Simulation summary

crystal	space group	case	method	remark	result
ZnCs2SF2	Pnma	-	DD-r2SCANH with spin-orbit coupling	-	theoretical E_gap 5.77 eV
GaInAs2	I-42d	arsenic monovacancy (V_As), in the growth that favours it most	r2SCAN+rVV10 with HSE06 band edges	further charges may be stable	defect formation energy at mid-gap 1.90 eV
KAg5Cl6	C2/m	-	r2SCAN meta-GGA	-	nearest-neighbour bond length d(Ag–Cl) 2.63 Å; nearest-neighbour bond length d(K–Cl) 3.01 Å
CoFeTiSi	F-43m	+1.5% biaxial strain in the (001) plane, other dimensions held	r2SCAN meta-GGA	without LO-TO splitting	highest phonon wavenumber at q = 0 (without LO–TO splitting) 329 cm⁻¹